First-principles data

formula, space group, theory, bulk modulus B0 [GPa]
hexagonal yttrium indate, "P63cm, no. 185", r2SCAN+rVV10, 162
La2ThS5 (lanthanum thorium sulfide), "Pnma, no. 62", r2SCAN, 72
YInSe2 (yttrium indium selenide), "R-3m, no. 166", r2SCAN, 41
Pd-Ag compound PdAg, "Fd-3m, no. 227", r2SCAN, 143
TiMo5Si2 (titanium molybdenum silicide), "P-4m2, no. 115", r2SCAN, 245
Lu-Sc-In compound LuSc3In4, "I4/mmm, no. 139", HSE06, 70
Pd-Pt compound PdPt9, "P4/m, no. 83", r2SCAN, 255
C13H17BO3, P-1, r2SCAN+rVV10, 8